First-principles data

hybrid DFT (HSE06) gives PtAlIn (space group #129) (1:1 superlattice) a cell volume per atom of 19.4 A^3/atom.

DFT (r2SCAN) predicts that Na$_{2}$Ag$_{2}$ThS$_{4}$ (space group #12) has a mean Bader basin volume V$_{Bader}$ of Na of 10.4 Å3, a mean Bader basin volume V$_{Bader}$ of Ag of 20.6 Å3, a mean Bader basin volume V$_{Bader}$ of Th of 20.4 Å3 and a mean Bader basin volume V$_{Bader}$ of S of 31.5 Å3.